Computed values

When tetragonal La2NiIr3Al4 (P-4m2) is calculated with r²SCAN, the interband ε2 (0.5 eV) is 67, the interband ε2 (0.75 eV) is 45, the interband ε2 (1 eV) is 30, the interband ε2 (1.25 eV) is 22, the interband ε2 (1.5 eV) is 22 and the interband ε2 (2 eV) is 18.
We ran r²SCAN on orthorhombic Hf3Rh2Pd (Cmmm) and found that its interband ε2 (0.5 eV) is 77, its interband ε2 (0.75 eV) is 33, its interband ε2 (1 eV) is 21, its interband ε2 (1.25 eV) is 13, its interband ε2 (1.5 eV) is 10 and its interband ε2 (2 eV) is 8.5.
We ran r²SCAN on monoclinic Ca4RhAg (C2/c) and found that its interband ε2 (3 eV) is 5.2 and its interband ε2 (5 eV) is 3.1.
We ran r²SCAN+rVV10 on hexagonal Pd2SbTe2 (P6_3/mmc) and found that its interband ε2 (0.5 eV) is 52, its interband ε2 (0.75 eV) is 53, its interband ε2 (1 eV) is 72, its interband ε2 (1.25 eV) is 46, its interband ε2 (1.5 eV) is 23 and its interband ε2 (2 eV) is 21.
When La6PtSe2S3 (C2/m) is calculated with r²SCAN+rVV10, the interband ε2 (0.5 eV) is 56, the interband ε2 (0.75 eV) is 34, the interband ε2 (1 eV) is 27, the interband ε2 (1.25 eV) is 15, the interband ε2 (1.5 eV) is 6.7 and the interband ε2 (2 eV) is 3.0.
We ran r²SCAN on orthorhombic Ba2Pd2Pt (Immm) and found that its interband ε2 (3 eV) is 12 and its interband ε2 (5 eV) is 5.7.
We ran r²SCAN on Pd4Au3In (I4/mmm) and found that its interband ε2 (3 eV) is 9.5 and its interband ε2 (5 eV) is 5.1.
We ran r²SCAN on tetragonal Ba2MgAgAu (P4/nmm) and found that its interband ε2 (3 eV) is 1.7 and its interband ε2 (5 eV) is 4.0.
We ran r²SCAN on tetragonal V4Mo3Pt (P4/mmm) and found that its interband ε2 (3 eV) is 23 and its interband ε2 (5 eV) is 11.
We ran r²SCAN on NbVB4 (P6/mmm) and found that its interband ε2 (0.5 eV) is 61, its interband ε2 (0.75 eV) is 74, its interband ε2 (1 eV) is 54, its interband ε2 (1.25 eV) is 38, its interband ε2 (1.5 eV) is 27 and its interband ε2 (2 eV) is 13.
We ran r²SCAN+rVV10 on tetragonal La2YScO (P4/mmm) and found that its interband ε2 (0.5 eV) is 57, its interband ε2 (0.75 eV) is 45, its interband ε2 (1 eV) is 37, its interband ε2 (1.25 eV) is 28, its interband ε2 (1.5 eV) is 23 and its interband ε2 (2 eV) is 17.
We ran r²SCAN on ZrS (P63/mmc) and found that its interband ε2 (0.5 eV) is 48, its interband ε2 (0.75 eV) is 40, its interband ε2 (1 eV) is 34, its interband ε2 (1.25 eV) is 28, its interband ε2 (1.5 eV) is 24 and its interband ε2 (2 eV) is 17.